Simulation summary

* Cu2 Ge1 Sb2 Sr1 in P-3m1, No. 164: PET-MAD-S 1.6 (machine-learned potential) volume of the unit cell (Z = 1) 135.0 Å³